Calculated properties

crystal  symmetry  method  result
Hf2Cr3Mn  R-3m  SCAN  volume of the unit cell (hexagonal axes) 252.8 Å³; number of formula units Z 3
Cu2CrScO4  C2/m  PET-OMat-S (machine-learned potential)  volume of the conventional unit cell (16 atoms) 196.5 Å³